Simulation summary

## CdZn2OTe2 (space group Imm2, no. 44)
PBEsol results
cell volume V (Z = 2): 274.9 Å³

## ReMoWS9 (space group P3m1)
PET-MAD-S 1.6 (machine-learned potential) results
unit-cell volume (Z = 1): 315.3 Å³

## P4N6O (space group Pnnm)
r2SCAN+D3(BJ)-ATM results
conventional cell volume: 285.1 Å³
number of atoms in the cell: 22

## GeCTe4 (space group C2, no. 5)
PBE results
unit cell volume: 853.9 Å³
number of atoms in the cell: 24
volume per atom: 35.58 Å³